DFT results

tetragonal Ca4AuZn (P4/mmm) / r2SCAN meta-GGA / ρλ product along [001] 15.83 10⁻¹⁶ Ω m²
hexagonal NbRuPd (P63/mmc) / r2SCAN meta-GGA / ρλ product along [001] 9.969 10⁻¹⁶ Ω m²
tetragonal Hf3Zn2Ga (P4/mmm) / r2SCAN meta-GGA / ρλ product along [001] 55.67 10⁻¹⁶ Ω m²
tetragonal BaZr2As2 (I4/mmm) / r2SCAN meta-GGA / ρλ product along [001] 19.75 10⁻¹⁶ Ω m²
hexagonal ScPt2Al3 (P6/mmm) / r2SCAN meta-GGA / ρλ product along [001] 12.97 10⁻¹⁶ Ω m²